Simulation summary

| formula | space group | method | result |
|---|---|---|---|
| Ca3MgB16 | No. 6 | DFT (r2SCAN) | unit cell volume 192.5 Å³; number of atoms in the cell 20 |
| NaGdO2 | No. 141 | DFT (r2SCAN) | unit cell volume (16 atoms) 226.6 Å³ |
| Hf2ZrS5Se | No. 8 | HSE06+D3(BJ) | unit cell volume (Z = 2) 391.0 Å³ |
| W3Au5 | No. 229 | PET-OMat-S (machine-learned potential) | unit cell volume (Z = 2) 274.6 Å³ |
| Al8P3As5 | No. 38 | DFT (LDA) | unit cell volume (32 atoms) 685.3 Å³; volume per atom 21.42 Å³ |
| zinc-blende GaSb | F-43m | WC | unit cell volume (Z = 4) 233.6 Å³ |
| TaF3 | No. 221 | DFT (LDA) | unit cell volume (Z = 1) 65.96 Å³ |
| TaNb11Si11B | No. 8 | DFT (r2SCAN) | unit cell volume 720.5 Å³; number of formula units Z 2; volume per atom 15.01 Å³ |
| Tl3Au4Te3 | No. 11 | DFT (PBEsol) | unit cell volume 550.4 Å³; number of formula units Z 2 |
| HfTi2Ta3N6 | No. 25 | MACE-MPA-0 (machine-learned potential) | unit cell volume (12 atoms) 126.8 Å³ |
| La5CuSb3 | No. 193 | DFT (PBEsol) | unit cell volume 517.0 Å³; number of formula units Z 2 |
| CBrN | Imm2 | DFT (LDA) | unit cell volume (6 atoms) 131.7 Å³ |